* Ga<sub>2</sub>InF<sub>9</sub> [P321, trigonal]: r2SCAN NLO coefficient d<sub>powder</sub> 0.12 pm/V, largest nonlinear optical coefficient d with fundamental and second harmonic polarised in the same direction 0.17 pm/V, Miller coefficient 0.064 pm/V
* Ag<sub>3</sub>AsS<sub>4</sub> [Pmn2<sub>1</sub>, orthorhombic]: r2SCAN NLO coefficient d<sub>powder</sub> 29.8 pm/V, largest nonlinear optical coefficient d with fundamental and second harmonic polarised in the same direction 60.6 pm/V, Miller coefficient 0.111 pm/V
* ZrTiSnO6 [P42nm]: r2SCAN NLO coefficient d<sub>powder</sub> 3.06 pm/V, largest nonlinear optical coefficient d with fundamental and second harmonic polarised in the same direction 3.64 pm/V, Miller coefficient 0.045 pm/V
* Zn<sub>3</sub>HgS<sub>4</sub> [P-43m, cubic]: r2SCAN NLO coefficient d<sub>powder</sub> 17.4 pm/V, largest nonlinear optical coefficient d with fundamental and second harmonic polarised in the same direction 23.7 pm/V, RI 2.475, Miller coefficient 0.129 pm/V
* Ca<sub>4</sub>TbO<sub>10</sub>B<sub>3</sub> [Cm, monoclinic]: r2SCAN NLO coefficient d<sub>powder</sub> 1.48 pm/V, largest nonlinear optical coefficient d with fundamental and second harmonic polarised in the same direction 2.20 pm/V, Miller coefficient 0.176 pm/V
* Bi<sub>4</sub>La<sub>2</sub>O<sub>9</sub> [C2, monoclinic]: r2SCAN NLO coefficient d<sub>powder</sub> 6.65 pm/V, largest nonlinear optical coefficient d with fundamental and second harmonic polarised in the same direction 12.6 pm/V, Miller coefficient 0.073 pm/V
* Ag<sub>2</sub>TeSe<sub>2</sub>S [Cc, monoclinic]: r2SCAN NLO coefficient d<sub>powder</sub> 220 pm/V, largest nonlinear optical coefficient d with fundamental and second harmonic polarised in the same direction 504 pm/V, Miller coefficient 0.116 pm/V
* Al<sub>3</sub>DyCl<sub>12</sub> [P3<sub>1</sub>12, trigonal]: r2SCAN NLO coefficient d<sub>powder</sub> 0.11 pm/V, largest nonlinear optical coefficient d with fundamental and second harmonic polarised in the same direction 0.16 pm/V, Miller coefficient 0.034 pm/V